Computed values

Within DFT-HSE06, W₈NbMo (P1̄) is found to have a DOS near EF (about ±0.4 eV) of 0.330 states/eV per atom and a highest Gamma-point phonon wavenumber of the calculated cell of 283.2 cm⁻¹. Within DFT-r2SCAN, NbMo2O6 (P42/mnm) (+3% biaxial strain in the (100) plane, other dimensions held) is found to have a DOS near EF (about ±0.4 eV) of 0.345 states/eV per atom, an elastic strain energy of 31.53 meV/atom and a mean biaxial stress (tension positive) of 14.24 GPa.